Calculated properties

DFT-r2SCAN predicts that Sr2ZnSn3 in Cm has an interband ε2 (3 eV) of 15 and an interband ε2 (5 eV) of 5.9.
r²SCAN+SOC predicts that a neutral native Mg interstitial in Pt$_{2}$MgSrSi$_{2}$ in P-3m1 (54-site supercell) has a density of states within about 0.4 eV of the Fermi level of 0.337 states/eV per atom.
DFT-r2SCAN predicts that AlCo$_{2}$Si$_{2}$ in P-3m1 has a highest phonon energy of 57 meV.
DFT-r2SCAN gives Cs3RbMg2Pb2 in Pm an energy above hull of 2 meV/atom, a cohesive energy of 1.72 eV/atom, a density of 4.10 g/cm³ and a formation energy with spin-orbit coupling of -0.258 eV/atom.
DFT-r2SCAN gives Cs3Cd4F12 in Im-3m a wavelength (dip in reflectance) of 730 nm and a reflectance (dip in reflectance) of 0.0 %.
DFT-r2SCAN gives ZnYF$_{5}$ in C2/c a hole mass (normal to the bc plane) of 0.88 m_e and a hole mass (along c) of 1.6 m_e.
DFT-r2SCAN gives AuPdLa$_{2}$ in P2$_{1}$/m a states at the Fermi level of 0.90 per eV per atom.
r²SCAN with HSE06 band edges gives a N-for-O substitution in GaInCu$_{2}$O$_{4}$ in P-3m1 (Wyckoff 2d, x = 1/3, y = 2/3, z = 0.42, chemical potentials most favourable to this defect) (remark: further charges may be stable) a formation energy with Fermi level at valence band top (charge 0) of 3.51 eV and a formation energy with Fermi level at valence band top (charge -1) of 4.13 eV.
r²SCAN+rVV10 predicts that PdY$_{8}$Ge$_{3}$Te$_{4}$ in R-3m has a states at the Fermi level per eV per atom of its element (Y 4d) of 0.66, a states at the Fermi level per eV per atom of its element (Pd 4d) of 0.16, a states at the Fermi level per eV per atom of its element (Ge 4s) of 0.004, a states at the Fermi level per eV per atom of its element (Ge 4p) of 0.13, a states at the Fermi level per eV per atom of its element (Te 5s) of 0.007 and a states at the Fermi level per eV per atom of its element (Te 5p) of 0.061.
DFT-HSE06 gives InScN$_{2}$ in P3m1 a lattice constant a of 3.552 Å, a lattice constant c of 10.82 Å, a density of 5.277 g/cm³, a mean distance to the nearest neighbour of 2.113 Å and a shortest distance between two atoms of 2.072 Å.
r²SCAN+rVV10 predicts that VZn$_{2}$O$_{4}$ in Imma has a volume of 10.4 Å³/atom.
r²SCAN+rVV10 predicts that monolayer WSSe (Se side down) on Cd(10-10) has a change of vacuum level on adding the sheet of 0.676 eV.